{"formula": "orthorhombic B4PAsSb2", "sg": "Pmm2, #25", "case": "at a pressure of 4 GPa", "xc": "HSE", "lowest optical phonon at the zone centre (negative if imaginary) [cm⁻¹]": 115.7}
{"formula": "rhombohedral CsKBr2", "sg": "R-3m, #166", "case": "at a pressure of 2 GPa", "xc": "PET-MAD-S 1.6 (machine-learned potential)", "lowest optical phonon at the zone centre (negative if imaginary) [cm⁻¹]": 74.00}
{"formula": "monoclinic Mg2ScPd2", "sg": "C2/m, #12", "xc": "HISS+SOC", "remark": "doubtful: it relaxed to a cell whose proportions differ from the given one's by over 8%", "lowest optical phonon at the zone centre (negative if imaginary) [cm⁻¹]": 84.30}
{"formula": "tetragonal NaAlVO4", "sg": "I-4, #82", "xc": "MACE-MPA-0 (machine-learned potential)", "lowest optical phonon at the zone centre (negative if imaginary) [cm⁻¹]": 118.5}
{"formula": "cubic BaCaGe2O6", "sg": "Fm-3m, #225", "case": "using the BaSrGe2O6 cell parameters", "xc": "r²SCAN", "lowest optical phonon at the zone centre (negative if imaginary) [cm⁻¹]": -141.5}
{"formula": "tetragonal AlScIn2N4", "sg": "I4/mmm, #139", "case": "at a pressure of 8 GPa", "xc": "GGA-PBEsol", "lowest optical phonon at the zone centre (negative if imaginary) [cm⁻¹]": -120.7}
{"formula": "Sr2SeH2", "sg": "I4/mmm", "xc": "BEEF-vdW", "lowest optical phonon at the zone centre (negative if imaginary) [cm⁻¹]": 84.53}
{"formula": "trigonal MgZrTeO6", "sg": "P312, #149", "case": "+3% biaxial strain parallel to (11-20)", "xc": "HSE", "lowest optical phonon at the zone centre (negative if imaginary) [cm⁻¹]": 72.65}
{"formula": "cubic PbZn3Te4", "sg": "P-43m, #215", "xc": "HSE", "lowest optical phonon at the zone centre (negative if imaginary) [cm⁻¹]": 36.03}
{"formula": "cubic CaYIr4", "sg": "F-43m, #216", "case": "+1% biaxial strain parallel to (001)", "xc": "HISS", "lowest optical phonon at the zone centre (negative if imaginary) [cm⁻¹]": -44.93}
{"formula": "rhombohedral Ta2Co3Cu", "sg": "R-3m, #166", "xc": "SevenNet-l3i5 (machine-learned potential)", "lowest optical phonon at the zone centre (negative if imaginary) [cm⁻¹]": 55.79}
{"formula": "hexagonal MgTiAu2Si2", "sg": "P-6m2, #187", "xc": "MACE-MPA-0 (machine-learned potential)", "lowest optical phonon at the zone centre (negative if imaginary) [cm⁻¹]": 67.80}
{"formula": "LiLuNiSn", "sg": "F-43m", "case": "-2% biaxial strain in the (001) plane", "xc": "GGA-PBEsol", "lowest optical phonon at the zone centre (negative if imaginary) [cm⁻¹]": 142.7}
{"formula": "trigonal WPt2S2Se4", "sg": "P3m1, #156", "xc": "rVV10", "lowest optical phonon at the zone centre (negative if imaginary) [cm⁻¹]": 22.62}
{"formula": "monoclinic TiHfTaGe6", "sg": "P2, #3", "case": "at a pressure of 3 GPa", "xc": "GGA-PBEsol", "lowest optical phonon at the zone centre (negative if imaginary) [cm⁻¹]": 83.63}
{"formula": "monoclinic TeS2 (tellurium disulfide)", "sg": "C2, #5", "case": "sheared by +6.75% between the [001] and [010] axes", "xc": "PET-MAD-S 1.6+D3(BJ) (machine-learned potential)", "remark": "doubtful: it relaxed to a cell whose proportions differ from the given one's by over 8%", "lowest optical phonon at the zone centre (negative if imaginary) [cm⁻¹]": 131.6}
{"formula": "monoclinic KRbLaYTe4", "sg": "P2/m, #10", "case": "-1.6% biaxial strain parallel to (001)", "xc": "SOGGA", "lowest optical phonon at the zone centre (negative if imaginary) [cm⁻¹]": 43.69}
{"formula": "hexagonal Cd2MnO3", "sg": "P6_3mc, #186", "xc": "GGA-PBEsol", "remark": "not the ground state", "lowest optical phonon at the zone centre (negative if imaginary) [cm⁻¹]": 25.63}
{"formula": "monoclinic Sn4CO", "sg": "P2/m, #10", "xc": "r²SCAN", "lowest optical phonon at the zone centre (negative if imaginary) [cm⁻¹]": -176.2}
{"formula": "hexagonal Y2O3 (yttrium oxide)", "sg": "P6_3/mmc, #194", "xc": "MACE-MPA-0 (machine-learned potential)", "lowest optical phonon at the zone centre (negative if imaginary) [cm⁻¹]": -53.15}
{"formula": "orthorhombic TiMo7", "sg": "Cmmm, #65", "xc": "SevenNet-l3i5 (machine-learned potential)", "lowest optical phonon at the zone centre (negative if imaginary) [cm⁻¹]": 27.05}
{"formula": "orthorhombic La2Ga2O2Se3S", "sg": "Pmc2_1, #26", "xc": "GGA-PBEsol", "lowest optical phonon at the zone centre (negative if imaginary) [cm⁻¹]": 54.69}
{"formula": "cubic Cs2RbInF6", "sg": "Fm-3m, #225", "xc": "GGA-PBEsol", "lowest optical phonon at the zone centre (negative if imaginary) [cm⁻¹]": -62.89, "mean electronic relative permittivity": 2.292, "long-wavelength refractive index (mean over directions)": 1.514, "birefringence (extraordinary less ordinary index)": 0.000}
{"formula": "monoclinic Nb3Ge5As", "sg": "C2, #5", "xc": "PET-MAD-S 1.6 (machine-learned potential)", "lowest optical phonon at the zone centre (negative if imaginary) [cm⁻¹]": 124.0}